Mn$_{6}$CoNi [P$\bar{6}$m2] was studied in DFT (PBEsol), where its cell volume equals 81.78 Å³, its number of atoms in the cell equals 8 and its volume per atom equals 10.22 Å³.
Within r2SCAN meta-GGA, LiAgAl$_{2}$Sn$_{2}$Se$_{8}$ [Imm2] is found to have a cell volume of 662.2 Å³ and a number of atoms in the cell of 28.
Tl$_{2}$BiSbO$_{8}$ [Immm] was studied in MACE-MPA-0 (machine-learned potential), where its cell volume (24 atoms) equals 347.5 Å³ and its volume per atom equals 14.48 Å³.
Within HSE06 hybrid DFT, inverse trirutile Cr$_{2}$TeO$_{6}$ is found to have a cell volume (18 atoms) of 185.9 Å³ and a volume per atom of 10.33 Å³.
In$_{2}$BP$_{2}$As [Cm] was studied in HSE06 hybrid DFT, where its cell volume (Z = 2) equals 249.9 Å³ and its volume per atom equals 20.82 Å³.
Within LDA+U, ilmenite-type ZnTiO$_{3}$ [R$\bar{3}$] is found to have a cell volume (hexagonal axes) of 302.8 Å³ and a number of atoms in the cell of 30.
GaAl$_{2}$As$_{3}$ [P3m1] was studied in revPBE+D3(BJ), where its cell volume equals 134.7 Å³ and its number of formula units Z equals 1.
cubic Y2O3 [Ia-3] was studied in DFT (PBEsol), where its cell volume equals 1172 Å³, its number of atoms in the cell equals 80 and its volume per atom equals 14.64 Å³.